DFT (PBEsol) predicts that the scandium gallium nitride Sc3GaN4 (#15) has a volume of the conventional unit cell (32 atoms) of 345.8 Å³ and a volume per atom of 10.81 Å³.

r²SCAN+rVV10 predicts that tin(II) hydroxychloride (#12) has a volume of the conventional unit cell of 273.3 Å³ and a number of formula units Z of 4.

r²SCAN+rVV10 predicts that the zinc molybdenum oxide Zn3MoO6 (#148) has a volume of the conventional unit cell (hexagonal axes, 60 atoms) of 649.4 Å³.

r2SCAN meta-GGA predicts that Zr2SiO6 (P-1) has a volume of the conventional unit cell of 812.2 Å³, a number of formula units Z of 8 and a volume per atom of 11.28 Å³.

AM05 gives the calcium zinc oxide CaZn3O4 (#221) a volume of the conventional unit cell of 85.77 Å³, a number of formula units Z of 1 and a volume per atom of 10.72 Å³.

r²SCAN+U gives the iron gold fluoride Fe2AuF3 (#44) a volume of the conventional unit cell (Z = 2) of 172.9 Å³.

r2SCAN meta-GGA gives Ba2Mg6Zn3 intermetallic (#189) a volume of the conventional unit cell (11 atoms) of 304.1 Å³ and a volume per atom of 27.65 Å³.

DFT (PBE) gives TiVO4 (Cm) a volume of the conventional unit cell of 285.1 Å³ and a number of formula units Z of 4.

DFT (PBE) gives the yttrium aluminum oxide YAl3O6 (#8) a volume of the conventional unit cell (Z = 2) of 226.7 Å³.

r²SCAN+D4 predicts that ZrCl2 (P-3m1) has a volume of the conventional unit cell of 64.89 Å³ and a number of formula units Z of 1.

SevenNet-0+D3(BJ) (machine-learned potential) predicts that the tantalum niobium oxide Ta5NbO15 (#1) has a volume of the conventional unit cell of 274.6 Å³ and a number of formula units Z of 1.

r2SCAN meta-GGA gives ZrSiN (P4/nmm) a volume of the conventional unit cell of 82.56 Å³ and a number of atoms in the cell of 6.

OFR2 predicts that Nb7Ta intermetallic (#139) has a volume of the conventional unit cell of 282.9 Å³ and a number of formula units Z of 2.

r²SCAN+rVV10 gives the protactinium aluminum antimonide Pa5AlSb3 (#193) a volume of the conventional unit cell (Z = 2) of 446.6 Å³.

PW91 predicts that Sr2CaGa3Ge3H3 (#146) has a volume of the conventional unit cell (hexagonal axes) of 691.1 Å³ and a number of formula units Z of 3.

r2SCAN meta-GGA predicts that sillimanite (Al2SiO5) has a volume of the conventional unit cell of 332.2 Å³ and a number of formula units Z of 4.